We ran r²SCAN, of the electrons alone, at long wavelengths on monoclinic Ca2O6SbSc (P21/c) and found that its birefringence is 0.013 and its refractive index is 1.972.

We ran r²SCAN, of the electrons alone, at long wavelengths on tetragonal InLiTe2 (P-4m2) and found that its birefringence is 0.116 and its refractive index is 2.575.

We ran HSEsol, of the electrons alone, at long wavelengths on orthorhombic Ca3PbSe4 (Pmmm) and found that its birefringence is 0.314 and its refractive index is 2.618.

We ran HSE06, of the electrons alone, at long wavelengths on tetragonal AgN4Pa3S2 (I-4m2) and found that its birefringence is 0.214 and its refractive index is 3.009.

We ran r²SCAN, of the electrons alone, at long wavelengths on SiO2 (I-4) and found that its birefringence is 0.032 and its refractive index is 1.487. In experiments on SiO2 (amorphous), the refractive index is 1.458 (visible). In experiments on SiO2 (quartz, P3121), the size of the birefringence is 0.009 (amethyst quartz).

When cubic PTc (F-43m) is calculated with HSE06+D3, of the electrons alone, at long wavelengths, the birefringence is 0.000 and the refractive index is 6.851.

We ran r²SCANh, of the electrons alone, at long wavelengths on tetragonal CN2Sr (I4/mcm) and found that its birefringence is 0.219 and its refractive index is 1.871.

When monoclinic CoMg2O8Ta2 (C2/c) is calculated with HSE06, on the structure from r²SCAN, of the electrons alone, at long wavelengths, the birefringence is 0.074 and the refractive index is 1.975.